DFT results

Formula  Symmetry  Functional  Result
CSi3  Cmcm  GFN1-xTB (tight binding)  unit-cell volume (16 atoms) 258.1 Å³
NiTaO4  I41md  r²SCAN+U  unit-cell volume 257.5 Å³; number of formula units Z 4
KSbS2  C2/c  r2SCAN  unit-cell volume 477.3 Å³; number of atoms in the cell 16; volume per atom 29.83 Å³
cubic PdCaGe  P2₁3  r2SCAN  unit-cell volume 269.6 Å³; number of formula units Z 4; volume per atom 22.47 Å³
monoclinic AlInGa₃N₅  Cm  PET-OMat-S (machine-learned potential)  unit-cell volume 204.6 Å³; number of formula units Z 2
Hg2Mg3S4Se  R3m  PET-OMat-S (machine-learned potential)  unit-cell volume (hexagonal axes, 30 atoms) 759.9 Å³
Ta4PtNi  P4/mcc  r²SCAN+rVV10  unit-cell volume 196.7 Å³; number of atoms in the cell 12; volume per atom 16.39 Å³
tetragonal Ga₃Co₉Nb₅Ge₂  P-4  r2SCAN  unit-cell volume (38 atoms) 506.5 Å³; volume per atom 13.33 Å³
hexagonal ordered Li₃As₀.₅P₀.₅  P-6m2  r2SCAN  unit-cell volume 121.4 Å³; number of atoms in the cell 8
trigonal Cd₃S₂Te  P3m1  WC  unit-cell volume 165.9 Å³; number of atoms in the cell 6
orthorhombic Ti₂NbHfO₈  Pmmm  PBEsol  unit-cell volume 135.0 Å³; number of atoms in the cell 12
Sc2HCl3  C2/m  r²SCAN+rVV10  unit-cell volume 482.6 Å³; number of atoms in the cell 24